Computed values

## tetragonal Cs2CdBr2Cl2 (space group #139)
r²SCAN+rVV10 results
unit cell volume (14 atoms): 487.2 Å³

## trigonal RbAu3Te2 (space group #164)
mBEEF results
remark: doubtful: it relaxed to a cell whose proportions differ from the given one's by over 8%
cell volume (6 atoms): 222.7 Å³